Computed values

When Fe2Ni8Al in C2/m is calculated with r2SCAN, the mean atomic volume is 11 Å3/atom.
When Hf7SnO16 in P1 is calculated with r2SCAN, the ΔHf is -3.5 eV atom⁻¹.
When ordered Mg0.6Zn0.4O in C2/m is calculated with r2SCAN, the softest optical mode frequency at q = 0 (negative if unstable) is 139.2 cm^-1, the mean phonon thermal conductivity κph at a temperature of 300 K is 11.53 W/(m·K) and the average lattice thermal conductivity of the isotopically pure crystal at 300 K is 11.73 W/(m·K).
When the (001) surface of ZrTiAg in P4/nmm (9.3 Å film) is calculated with HSE06 (remark: doubtful: it includes the strain energy of another functional's geometry), the surface energy σ is 1.3 J/m^2.
When Cs2Ag2HfS4 in C222 is calculated with r2SCAN+rVV10, the first-neighbor distance r(Hf–S) is 2.40 Å, the first-neighbor distance r(Ag–S) is 2.58 Å and the first-neighbor distance r(Cs–S) is 3.56 Å.
When the (001) surface of TiNbGe in I4/mmm (14.2 Å film) is calculated with r2SCAN, the surface energy σ is 1.6 J/m^2.
We ran r2SCAN+rVV10 on ZrTa2O7 in C2/c and found that its theoretical smallest direct band-gap energy Eg,dir is 3.93 eV.
When YScPTe in R3m is calculated with r2SCAN, the ratio of absorption cross-section to particle volume for a small sphere suspended in water at wavelengths of 400 to 700 nm is 11 μm²/μm³ and the ratio of absorption cross-section to particle volume for a small sphere suspended in water at wavelengths of 700 to 1350 nm is 4.8 μm²/μm³.